Calculated properties

[HSE06 with r2SCAN's spin-orbit shift] HfSSe/CdI2 bilayer: calculated bandgap of CdI2 = 3.116 eV, calculated bandgap of HfSSe = 1.411 eV
[HSE06 with r2SCAN's spin-orbit shift] InOBr/HfS2 bilayer: calculated bandgap of HfS2 = 2.01 eV, calculated bandgap of InOBr = 3.65 eV
[HSE06 with r2SCAN's spin-orbit shift] MoSi2N4/HfSeS bilayer: calculated bandgap of HfSeS = 1.41 eV, calculated bandgap of MoSi2N4 = 2.40 eV
[HSE06 with r2SCAN's spin-orbit shift] PtTe2 on MoSTe: calculated bandgap of MoSTe = 1.490 eV, calculated bandgap of PtTe2 = 0.646 eV
[HSE06 with r2SCAN's spin-orbit shift] ZrSe2/PtSeS bilayer: calculated bandgap of PtSeS = 2.11 eV, calculated bandgap of ZrSe2 = 1.08 eV
[HSE06 with r2SCAN's spin-orbit shift] ZnPS3/ZrS2 bilayer: calculated bandgap of ZrS2 = 1.98 eV, calculated bandgap of ZnPS3 = 3.43 eV
[HSE06 with r2SCAN's spin-orbit shift] TeO2/HfSe3 bilayer: calculated bandgap of HfSe3 = 1.05 eV, calculated bandgap of TeO2 = 3.67 eV
[HSE06 with r2SCAN's spin-orbit shift] PtS2/HfNCl bilayer: calculated bandgap of HfNCl = 3.37 eV, calculated bandgap of PtS2 = 2.62 eV
[HSE06 with r2SCAN's spin-orbit shift] HfSe3/MoS2 bilayer: calculated bandgap of MoS2 = 2.074 eV, calculated bandgap of HfSe3 = 1.053 eV
[HSE06 with r2SCAN's spin-orbit shift] PbI2 on InSe: calculated bandgap of InSe = 2.39 eV, calculated bandgap of PbI2 = 2.54 eV
[HSE06 with r2SCAN's spin-orbit shift] MoSeTe on MoTeS (remark: unreliable, as it has next to no gap): calculated bandgap of MoTeS = 1.490 eV, calculated bandgap of MoSeTe = 1.592 eV
[HSE06 with r2SCAN's spin-orbit shift] TiNBr on GaS: calculated bandgap of GaS = 3.30 eV, calculated bandgap of TiNBr = 1.60 eV